- CaSc2Si2 (No. 13): r²SCAN cell volume V (80 atoms) 1757 Å³
- CoSi (No. 12): PET-OMat-S (machine-learned potential) cell volume V 189.8 Å³, number of atoms in the cell 16
- LiS (No. 139): GGA-PBEsol cell volume V 163.4 Å³, number of atoms in the cell 8
- Cd2ZnBeSe4 (No. 31): r²SCAN cell volume V 383.2 Å³, number of atoms in the cell 16, volume per atom 23.95 Å³
- Ba2SrCaP2O (No. 71): AM05 cell volume V (14 atoms) 373.0 Å³
- Ge2Te3 (P-31m): BEEF-vdW cell volume V (10 atoms) 316.7 Å³
- CaBiS2Br (C2/m): r²SCAN cell volume V 552.2 Å³, number of atoms in the cell 20
- CdZn5O6 (Cm): PET-OMAD-S (machine-learned potential) cell volume V 298.9 Å³, number of atoms in the cell 24
- LuMgV2O6 (P1): HSE cell volume V (Z = 1) 106.2 Å³
- Na2In2SiS6 (No. 122): r2SCAN+rVV10 cell volume V (Z = 4) 1132 Å³
- bismuthinite (Bi2S3) (Pnma): HSE06+D3 cell volume V 501.9 Å³, number of atoms in the cell 20, volume per atom 25.09 Å³
- CaTiO3 (No. 33): r²SCAN cell volume V (Z = 12) 675.0 Å³